Calculations on BaNpVO6 (P312) with r2SCAN yield an electron eff. mass (ab plane) of 4.1 m_e and an electron effective mass along [001] of 15 m_e.
With r²SCAN+U, we obtain for TlFeBr2F (P4/mmm) an electron eff. mass (ab plane) of 0.31 m_e and an electron effective mass along [001] of 0.20 m_e.
With r²SCAN+rVV10, we obtain for RbLuMgS3 (Cmcm) an electron mass parallel to the a-axis of 0.31 m_e, an electron effective mass along [001] of 1.1 m_e and a me* along b of 1.2 m_e.
Calculations on Au1 Cl6 In1 K2 (P1, triclinic) with r²SCAN+rVV10 yield a me* (17° from [100]) of 0.52 m_e, an electron effective mass in a direction tilted 17 degrees from the perpendicular to the ab plane of 0.70 m_e and an effective electron mass at 18° to the b* axis of 0.81 m_e.
With r²SCAN+U, we obtain for F2 Mn3 O4 (P-1, triclinic) an electron effective mass along a direction 11° from [101] of 1.2 m_e, an electron effective mass along a direction 25° from [10−1] of 1.5 m_e and an effective electron mass at 18° to the b* axis of 2.5 m_e.
With r2SCAN, we obtain for Ca2MgAsP (Cmc21) an electron mass parallel to the a-axis of 0.18 m_e, an electron effective mass along [001] of 1.1 m_e and a me* along b of 1.1 m_e.
With r2SCAN, we obtain for Cd1 F4 Sr1 (I41/a, tetragonal) an electron eff. mass (ab plane) of 0.54 m_e and an electron effective mass along [001] of 0.52 m_e.
With r²SCAN+rVV10, we obtain for Cl8 Na1 Sc1 Sn2 (P2/m, monoclinic) an effective mass of electrons in the [101] direction of 0.59 m_e, an electron effective mass along a direction 5° from [10−1] of 1.6 m_e and a me* along b of 6.2 m_e.
Calculations on C18H38N4O7 (C2, monoclinic) with r²SCAN+rVV10 yield a conduction-band effective mass at 6° from the c axis of 4.2 m_e, a me* along b of 14 m_e and a me* at 6° from the (100) plane normal of 24 m_e.
With r²SCAN+U+rVV10, we obtain for Br4 Cu2 Fe1 (I-42m, tetragonal) an electron eff. mass (ab plane) of 24 m_e.
Calculations on RbLa9Ir4O24 (I4/m) with r2SCAN yield an electron eff. mass (ab plane) of 1.4 m_e.
With r2SCAN, we obtain for Al1 Mg30 O32 Sn1 (P4/mmm, tetragonal) an electron eff. mass (ab plane) of 1.2 m_e and an electron effective mass along [001] of 1.1 m_e.
With r2SCAN, we obtain for NaCaB5O9 (P21/c) a conduction-band effective mass at 5° from the c axis of 0.54 m_e, a me* along b of 0.69 m_e and a me* at 5° from the (100) plane normal of 0.86 m_e.
With r²SCAN+rVV10, we obtain for C16H24Mn3N22O10 (P-1, triclinic) a me* at 3° from the (100) plane normal of 8.9 m_e and a conduction-band effective mass at 3° from the c axis of 20 m_e.
Calculations on LiBaBO3 (P21/c) with r2SCAN yield an electron effective mass in a direction tilted 4 degrees from the perpendicular to the ab plane of 0.63 m_e, a me* (4° from [100]) of 1.0 m_e and a me* along b of 1.3 m_e.
Calculations on Mg1 O8 Ti3 Zn2 (C2/m, monoclinic) with r²SCAN+U yield a me* along b of 0.96 m_e, a conduction-band effective mass at 4° from the c axis of 1.7 m_e and a me* at 4° from the (100) plane normal of 5.5 m_e.
Calculations on Cs3 Fe1 O3 (P21/c, monoclinic) with r²SCAN+U yield a me* along b of 0.75 m_e, a me* (3° from [100]) of 0.78 m_e and an electron effective mass in a direction tilted 3 degrees from the perpendicular to the ab plane of 0.80 m_e.
Calculations on O12 P4 Rb1 Y1 (P21/c, monoclinic) with r2SCAN yield an electron effective mass in a direction tilted 13 degrees from the perpendicular to the ab plane of 0.54 m_e, a me* along b of 0.56 m_e and a me* (13° from [100]) of 0.58 m_e.
Calculations on Lu3TaO7 (C2221) with r2SCAN yield an electron effective mass along [001] of 0.89 m_e, a me* along b of 2.9 m_e and an electron mass parallel to the a-axis of 4.0 m_e.
Calculations on Cu1 Mg30 Ni1 O32 (P4/mmm, tetragonal) with r²SCAN+U yield an electron effective mass along [001] of 46 m_e.
Calculations on Al1 O6 Pa1 Pd1 (P312, trigonal) with r2SCAN yield an electron eff. mass (ab plane) of 9.5 m_e and an electron effective mass along [001] of 2.1 m_e.
Calculations on Br5 Ca4 Sb1 (C2/m, monoclinic) with r²SCAN+rVV10 yield a me* along b of 0.28 m_e, an electron effective mass along [001] of 0.41 m_e and an electron effective mass perpendicular to the bc plane of 9.5 m_e.
With r2SCAN, we obtain for potassium dithionate (P321, trigonal) an electron eff. mass (ab plane) of 3.1 m_e and an electron effective mass along [001] of 1.5 m_e.
With r²SCAN+rVV10, we obtain for Br6 Cu1 Sb1 Tl1 (C2, monoclinic) a me* at 5° from the (100) plane normal of 7.4 m_e, a conduction-band effective mass at 5° from the c axis of 20 m_e and a me* along b of 47 m_e.
Calculations on indium monoxide (I4/mmm, tetragonal) with r2SCAN yield an electron eff. mass (ab plane) of 0.27 m_e and an electron effective mass along [001] of 0.087 m_e.
Calculations on C6H7O3F (P1) with r²SCAN+rVV10 yield an electron effective mass along a direction 13° from [1−1−1] of 1.2 m_e, an electron effective mass along a direction 8° from [1−11] of 1.8 m_e and an electron effective mass along a direction 22° from [11−1] of 6.6 m_e.
Calculations on Ag3 Au1 In3 O8 (P-1, triclinic) with r2SCAN yield an electron effective mass along a direction 8° from [1−10] of 1.2 m_e, an electron effective mass along a direction 13° from [11−1] of 7.9 m_e and a conduction-band effective mass at 3° from the c axis of 38 m_e.
Calculations on Bi2Cu2ZrO4S2 (I4/mmm) with r2SCAN yield an electron eff. mass (ab plane) of 0.24 m_e and an electron effective mass along [001] of 0.57 m_e.
Calculations on B3 Cs1 F12 Pb1 (Cm, monoclinic) with r2SCAN yield an electron effective mass in a direction tilted 5 degrees from the perpendicular to the ab plane of 13 m_e and a conduction-band effective mass normal to that direction of 3.0 m_e.
With r²SCAN+rVV10, we obtain for C4H10N4S2 (P21/c, monoclinic) a me* along b of 1.9 m_e, an electron effective mass along a direction 22° from [10−1] of 2.4 m_e and an electron effective mass along a direction 22° from [101] of 4.2 m_e.
Calculations on Cl6 I1 Os1 (C2/m, monoclinic) with r²SCAN+rVV10 yield an electron effective mass in a direction tilted 12 degrees from the perpendicular to the ab plane of 1.4 m_e, a me* (12° from [100]) of 2.3 m_e and a me* along b of 18 m_e.
With r²SCAN+U, we obtain for Sr2ScUO6 (P21/c) an electron effective mass in a direction tilted 10 degrees from the perpendicular to the ab plane of 1.7 m_e, a me* along b of 2.0 m_e and a me* (10° from [100]) of 2.2 m_e.